DFT results

PET-OMat-S (machine-learned potential) run on InGaAs2 (P3m1) finished: cell volume V = 107.1 Å³, number of atoms in the cell = 4, volume per atom = 26.77 Å³